1. NbTi5C6 [P-3m1], +3% uniaxial strain along [0001], other dimensions held: r2SCAN average nearest-neighbor distance 2.193 angstrom, shortest C–neighbor distance in the first coordination shell 2.181 angstrom, distance from C to its farthest first-shell neighbor 2.227 angstrom
2. Ag2HgGeSe4 [Pmn21], +2% biaxial strain in the (001) plane, other dimensions held: r2SCAN average nearest-neighbor distance 2.499 angstrom, shortest Hg–neighbor distance in the first coordination shell 2.678 angstrom, distance from Hg to its farthest first-shell neighbor 2.772 angstrom
3. Au2SnSb [R3m], (11-20) surface, 10.3 Å film: PBEsol average nearest-neighbor distance 2.746 angstrom, separation of the film's two opposite outermost atomic planes 9.016 angstrom, smallest interatomic separation 2.680 angstrom
4. CaGaP₂O₈ [C2/m], in the BaGaP₂O₈ lattice: r2SCAN average nearest-neighbor distance 1.647 angstrom, mean bond length between the Ca site and its 10 nearest neighbours 2.842 angstrom